Calculations on calcite-type cobalt(II) carbonate with r2SCAN+U yield a C33 of 160 GPa, a C44 of 54.5 GPa and a C66 of 76.9 GPa.

Calculations on HfFe4Si2 [Pnnm, no. 58] with HSE yield a calculated bandgap of 0.00 eV.